{"compound": "ScAlTa2O8 (scandium aluminum tantalum oxide)", "space_group": "Cm", "method": "at 0 K, r²SCAN", "largest clamped electro-optic coefficient [pm/V]": 2.96, "constant-strain EO figure of merit n³r in the most favorable direction [pm/V]": 23.3, "maximum clamped n³r/ε (ε along the applied field) [pm/V]": 1.90}
{"compound": "Ba2GaH6(BH4)", "space_group": "R3m", "method": "at 0 K, PBE", "largest clamped electro-optic coefficient [pm/V]": 3.56, "largest n³r at constant strain [pm/V]": 38.6, "maximum clamped n³r/ε (ε along the applied field) [pm/V]": 1.82}
{"compound": "Li2Cs3GeAs3", "space_group": "P-62m", "method": "at 0 K, r²SCAN+rVV10", "largest clamped electro-optic coefficient [pm/V]": 3.93, "largest n³r at constant strain [pm/V]": 68.0, "constant-strain n³r normalised by the permittivity along the field for the most favourable direction [pm/V]": 6.89}